When rhombohedral TiNb₃O₆ [R3̄, no. 148] is calculated with the study of doping limits (r²SCAN, against HSE06's band edges), the depth of the n-type pinning level below the bottom of the conduction band is -0.36 eV. When stannite-type Cu₂MgSnS₄ is calculated with the study of doping limits (r²SCAN+rVV10, against HSE06's band edges), the depth of the n-type pinning level below the bottom of the conduction band is 0.69 eV, the EF − EV at the p-type doping limit is 0.17 eV and the lesser of the p-type doping limit above EV and the n-type doping limit below EC is 0.17 eV. When monoclinic In₂Ti₂O₇ [C2/m, no. 12] is calculated with the study of doping limits (r²SCAN, against HSE06's band edges), the depth of the n-type pinning level below the bottom of the conduction band is 0.29 eV, the EF − EV at the p-type doping limit is 2.09 eV and the lesser of the p-type doping limit above EV and the n-type doping limit below EC is 0.29 eV. When tetragonal Mg₂CdZnS₄ [I4̄2m, no. 121] is calculated with the study of doping limits (r²SCAN, against HSE06's band edges), the depth of the n-type pinning level below the bottom of the conduction band is -0.18 eV and the EF − EV at the p-type doping limit is 0.25 eV.